{"compound": "orthorhombic ruthenium iridium oxide Ru3IrO8", "space_group": "#71", "method": "r2SCAN meta-GGA", "resistivity times mean free path along worst axis [×10⁻¹⁶ Ω m²]": 23.9, "spin polarisation of current [%]": -5}
{"compound": "MgAgZnGa2", "space_group": "Cmcm", "method": "r2SCAN meta-GGA", "resistivity times mean free path along worst axis [×10⁻¹⁶ Ω m²]": 16.1}
{"compound": "rhombohedral calcium rhodium arsenide Ca2Rh3As", "space_group": "#166", "method": "r2SCAN meta-GGA", "resistivity times mean free path along worst axis [×10⁻¹⁶ Ω m²]": 17.0}
{"compound": "triclinic Cu-Au-Zn compound Cu3Au3Zn8", "space_group": "#2", "method": "r2SCAN meta-GGA", "resistivity times mean free path along worst axis [×10⁻¹⁶ Ω m²]": 15.6}
{"compound": "tetragonal Ta-Mn-Co compound Ta2MnCo9", "space_group": "#123", "method": "r2SCAN meta-GGA", "resistivity times mean free path along worst axis [×10⁻¹⁶ Ω m²]": 23.0, "spin polarisation of current [%]": 1}
{"compound": "tetragonal Mo2LaGe2C", "space_group": "#123", "method": "r2SCAN meta-GGA", "resistivity times mean free path along worst axis [×10⁻¹⁶ Ω m²]": 22.4}
{"compound": "monoclinic lanthanum aluminum germanide La8Al3Ge9", "space_group": "#12", "method": "r2SCAN meta-GGA", "resistivity times mean free path along worst axis [×10⁻¹⁶ Ω m²]": 50.6, "spin polarisation of current [%]": 8}
{"compound": "monoclinic CoMoY2Si2C", "space_group": "#8", "method": "r2SCAN meta-GGA", "resistivity times mean free path along worst axis [×10⁻¹⁶ Ω m²]": 24.3}